DFT results

[r2SCAN+rVV10] rhombohedral MgZnSn2O6 (magnesium zinc tin oxide) (space group R3): cell volume (hexagonal axes) = 337.4 Å³, number of formula units Z = 3
[MACE-MPA-0 (machine-learned potential)] rhombohedral ZnSnN2 (zinc tin nitride) (space group R3m): volume of the conventional unit cell (hexagonal axes) = 169.2 Å³, number of atoms in the cell = 12, volume per atom = 14.10 Å³
[r2SCAN meta-GGA] Al5As4Sb (space group Imm2): volume of the conventional unit cell = 481.8 Å³, number of formula units Z = 2
[r2SCAN+rVV10] tetragonal K2IrBr6 (potassium iridium bromide) (space group I4/m): cell volume V (Z = 2) = 523.6 Å³, volume per atom = 29.09 Å³
[r2SCAN meta-GGA] RbInSbH (space group R3m): cell volume V (hexagonal axes) = 370.0 Å³, number of formula units Z = 3, volume per atom = 30.84 Å³
[GGA-PBE] Ti3Nb3Al2C4 (space group P3m1): unit cell volume = 157.8 Å³, number of atoms in the cell = 12
[r2SCAN meta-GGA] cubic LaCu3O4 (lanthanum copper oxide) (space group Pm-3n): unit cell volume = 189.8 Å³, number of atoms in the cell = 16, volume per atom = 11.86 Å³
[DFT-LDA] tetragonal Al2S3 (aluminum sulfide) (space group I4_1md): volume of the conventional unit cell = 454.5 Å³, number of atoms in the cell = 20
[PET-OMat-S (machine-learned potential)] orthorhombic Ni2InSb (nickel indium antimonide) (space group Pmn2_1): unit cell volume (8 atoms) = 135.7 Å³, volume per atom = 16.96 Å³
[GGA-PBE] cubic Cs2MoNaF6 (cesium molybdenum sodium fluoride) (space group Fm-3m): unit cell volume (Z = 4) = 728.8 Å³
[GGA-PBEsol] hexagonal LuRh3B2 (lutetium rhodium boride) (space group P6/mmm): cell volume = 76.03 Å³, number of formula units Z = 1
[r2SCAN meta-GGA] orthorhombic PbFe2HfO6 (lead iron hafnium oxide) (space group Pmn2_1) (remark: not the ground state): unit cell volume = 232.0 Å³, number of formula units Z = 2
[r2SCAN meta-GGA] cubic Ba3Os4O12 (barium osmium oxide) (space group Im-3m): volume of the unit cell = 499.3 Å³, number of formula units Z = 2
[r2SCANh] tetragonal ScIn23Al8P32 (scandium indium aluminum phosphide) (space group P-42m): cell volume (64 atoms) = 1547 Å³
[MACE-MPA-0 (machine-learned potential)] NbIrTiAl (space group F-43m) (remark: not the ground state): unit cell volume = 250.7 Å³, number of formula units Z = 4
[GGA-PBEsol] tetragonal intermetallic ScVCu2 (space group P4/mmm): cell volume = 58.31 Å³, number of formula units Z = 1